Calculated properties

compound	space group	case	functional	offset of the empty surface band minimum below the bulk CBM [eV]	direction-averaged surface stress (tensile positive) [N/m]
Bi3Mn2Sb3O14 (11-20)	#166	half a layer of Bi2Sb2 termination above 2 O	r2SCAN+U	0.74	0.5
Sn2MoO6 (001)	#136	SnO2 termination above MoO2	r2SCAN+U	0.14	-1.0